Within DFT (PBEsol), intermetallic YGa$_2$ [Cmcm] is found to have a unit-cell volume of 247.1 Å³ and a number of atoms in the cell of 12.

Within DFT (PBE), erbium iridium platinum silicide (Er$_2$Ir$_3$PtSi$_4$) [P$\bar{4}$m2] is found to have a unit-cell volume (Z = 1) of 167.6 Å³.

Within DFT (PBE), LaZrNO$_2$ [Pmma] is found to have a unit-cell volume (10 atoms) of 146.4 Å³ and a volume per atom of 14.64 Å³.

Ga$_3$AlPAs$_3$ [P3m1] was studied in mBEEF, where its unit-cell volume (8 atoms) equals 179.4 Å³ and its volume per atom equals 22.43 Å³.

intermetallic Sc$_4$AuCu$_2$Cd [R$\bar{3}$m] was studied in r2SCAN meta-GGA, where its unit-cell volume (hexagonal axes) equals 452.5 Å³ and its number of atoms in the cell equals 24.

cesium gold phosphide (Cs$_2$AuP) [Cmcm] was studied in DFT (PBEsol), where its unit-cell volume (Z = 4) equals 536.1 Å³ and its volume per atom equals 33.51 Å³.

Within r2SCAN meta-GGA, ZrTiB$_2$C [R3m] is found to have a unit-cell volume (hexagonal axes, 15 atoms) of 154.3 Å³.

Within r2SCAN meta-GGA, GeSi$_{11}$ [P$\bar{4}$m2] is found to have a unit-cell volume of 243.7 Å³ and a number of atoms in the cell of 12.

Co2Cu3Al5 [P4/mmm] was studied in SevenNet-l3i5 (machine-learned potential), where its unit-cell volume equals 128.0 Å³, its number of atoms in the cell equals 10 and its volume per atom equals 12.80 Å³.

potassium iron oxide (KFeO$_2$) [Pbca] was studied in MS2, where its unit-cell volume (Z = 16) equals 991.4 Å³.

lithium vanadium nitride (Li$_7$VN$_4$) [I$\bar{4}$2m] was studied in r2SCAN meta-GGA, where its unit-cell volume equals 217.7 Å³ and its number of formula units Z equals 2.

Within HISS, HfWO5 [Amm2] is found to have a unit-cell volume of 194.8 Å³ and a number of atoms in the cell of 14.